Ti6C3N2 in C2/m; PBEsol; average volume per atom 11 Å³ per atom
Zr₆CrSb₂ in P-62m, no. 189; PBEsol; average volume per atom 21 Å³ per atom
AuIrO₂ in R-3m, no. 166; r2SCAN; average volume per atom 13 Å³ per atom
ordered RuAl₂.₂₅In₀.₇₅ in P2/m, no. 10; r2SCAN; average volume per atom 18 Å³ per atom